Computed values

amorphous Ta2O5, S on O's site by DFT-HSE06 (remark: this method missed its lab check; a learned potential made the glass; only 3 of 6 sites gave a value) => standard deviation over sites of the vertical level above valence band (charge +1 to +2) 0.22 eV
InOSc3 [Cmcm] by DFT-r2SCAN => resistivity times mean free path along worst axis 59.5 ×10⁻¹⁶ Ω m²
Al3Fe2Zn [P4/mmm] by DFT-r2SCAN => largest spin moment within a sphere 1.34 μB
AuBaS3Sc [P2_1/m] by DFT-HSE06 => calculated band gap 0.82 eV
NdCd (110) (Pm-3m) covered by Y3Ge5 (001) (Fdd2) by r2SCAN+rVV10 => work of separation 1.99 J/m², shortest distance across 2.67 Å, contact potential 0.88 eV
MoTeS/ZrSe2 bilayer by r2SCAN+rVV10 with HSE06 band edges (remark: this method failed a lab check: barrier for holes) => hole barrier from the lower sheet into the upper 0.241 eV
GaNbO3 [C2/m] by DFT-r2SCAN => volume 14.4 Å³ per atom
GaNb [Cmcm], -1.5% biaxial strain in the (010) plane, other dimensions held by DFT-HSE06 => lowest optical phonon at the zone centre (negative if imaginary) 91.90 cm⁻¹
strontium hafnium oxide (SrHfO3) [Cmcm], point defect Ru_{Sr} (4-fold site), 1 in 8 by DFT-r2SCAN => substitution energy 7.94 eV
Ba3SrSn2O8 [Amm2] by DFT-r2SCAN => volume 16.1 Å³ per atom
C26H36N2O12Zn3 [P-1] by r2SCAN+rVV10 => field gradient Vzz (N) -5.21 ×10²¹ V/m², field gradient's asymmetry (N) 0.08, quadrupole coupling size (N) 2.57 MHz, highest NQR line (N) 1.98 MHz
ScSn2Zn [P4/mmm] by DFT-r2SCAN => interband ε2 (0.5 eV) 95, interband ε2 (0.75 eV) 66, interband ε2 (1 eV) 39, interband ε2 (1.25 eV) 29, interband ε2 (1.5 eV) 27, interband ε2 (2 eV) 21
La2O5Zn2 [Pnma], point defect Va_{O}, site 8d at 0.21 0.52 0.29 by DD-RSH-CAM (remark: further charges may be stable) => transition level above valence band (+2/+1) 2.97 eV, transition level below conduction band (+2/+1) 1.75 eV, transition level above valence band (+1/0) 3.23 eV, transition level below conduction band (+1/0) 1.49 eV
Mg14BiSb [P-6m2] by DFT-r2SCAN => interband ε2 (0.5 eV) 91, interband ε2 (0.75 eV) 108, interband ε2 (1 eV) 80, interband ε2 (1.25 eV) 57, interband ε2 (1.5 eV) 42, interband ε2 (2 eV) 26
NaLi2CuH4 [I-42m] by DFT-r2SCAN => electrons per atom (filled shells, Cu 3d) 9.8, band centre from the valence band top (filled shells, Cu 3d) -2.18 eV, electrons per atom (filled shells, H 1s) 1.5, band centre from the valence band top (filled shells, H 1s) -3.84 eV
K4ReO5 [I4] by DFT-r2SCAN => mean spins with what they induce (Re) 1 μB
BGa3N2P2 [P3m1] by SevenNet-l3i5 (machine-learned potential) (remark: without LO-TO splitting) => top optical phonon 922 cm⁻¹
In19P15Te6 [P31m] by r2SCAN+rVV10 => net moment 0.00 μB per atom
Sc2Se4Zr [C2/m] by DFT-r2SCAN => elastic constant (C44) 32.5 GPa, elastic constant (C55) 25.0 GPa, elastic constant (C66) 50.3 GPa, elastic constant (C15) -2.4 GPa, elastic constant (C25) 7.1 GPa, elastic constant (C35) 5.4 GPa
Ge2NbTaZr2 [Immm], -3% biaxial strain in the (001) plane by PET-OMat-S (machine-learned potential) => lowest optical phonon at the zone centre (negative if imaginary) 120.3 cm⁻¹
Mn4RhIr [P4/mmm] by DFT-r2SCAN => density 10.14 g/cm³, energy above competing phases 9 meV/atom, cohesive energy 4.64 eV/atom, states at Fermi level 0.16 per eV per atom
C14H17ClN2O3 [P-1] by r2SCAN+rVV10 => distance to the next valence band 0.32 eV
CoLa3O6 [Cmc2_1] by r2SCAN+U => gap slope with pressure -11.8 meV/GPa, calculated gap slope with log volume 1.37 eV, calculated least direct gap slope with log volume 1.40 eV, log moment slope with log volume 0.03, hydrostatic bulk modulus 115 GPa
perovskite YbFO by DFT-r2SCAN => largest altermagnetic splitting 0.09 eV, mean altermagnetic splitting 0.012 eV, lead of the best altermagnetic order over the best other 0.1 meV per magnetic atom
C6V23 [Fm-3m] by DFT-r2SCAN => highest phonon frequency 599 cm-1, mean phonon frequency 309 cm-1, Debye temperature of the mean phonon frequency 592 K, widest phonon gap 115 cm-1, zero point energy 57.4 meV/atom, isochoric specific heat at 298 K 0.476 J/(g K)
AsGe3V12 [Pmmm] by DFT-r2SCAN => permittivity at 633 nm (ε1) 2.4, permittivity at 633 nm (ε2) 33
AgBa2Sn7 [P-4m2] by DFT-r2SCAN => nearest neighbours (Sn–Sn) 2.88 Å, nearest neighbours (Ag–Sn) 2.98 Å, nearest neighbours (Ba–Ag) 3.73 Å
InN (10-10) (P6_3mc) covered by CuInO2 (01-12) (R-3m) by r2SCAN+rVV10 => work of separation 1.53 J/m², shortest distance across 1.90 Å, interface dipole 0.111 eV
monoclinic double perovskite strontium cobalt tungstate by r2SCAN+U => field gradient Vzz (Sr) -3.30 ×10²¹ V/m², field gradient's asymmetry (Sr) 0.62, quadrupole coupling size (Sr) 24.4 MHz, highest NQR line (Sr) 3.93 MHz, field gradient Vzz (Co) 10.2 ×10²¹ V/m², field gradient's asymmetry (Co) 0.07
Br4InLi [C2/m] by r2SCAN+rVV10 => energy of formation -1.25 eV per atom
CoHf2Nb [P4/mmm] by DFT-r2SCAN => resistivity times mean free path along worst axis 24.5 ×10⁻¹⁶ Ω m², spin polarisation of current -13 %
CuGa2Pt9 [P4/mmm] by DFT-r2SCAN => plasma frequency 4.84 eV, rms Fermi velocity 3.87 ×10⁵ m/s, resistivity times mean free path 9.00 ×10⁻¹⁶ Ω m², lowest plasma frequency 4.28 eV, highest plasma frequency 5.10 eV, resistivity times mean free path along best axis 8.07 ×10⁻¹⁶ Ω m²